First-principles data

orthorhombic Nb-W-Mo compound NbW2Mo3 (space group No. 38) by PBEsol → unit cell volume 189.1 Å³, number of atoms in the cell 12
orthorhombic PbCsI2Br (space group No. 62) by r2SCAN → unit-cell volume 920.4 Å³, number of atoms in the cell 20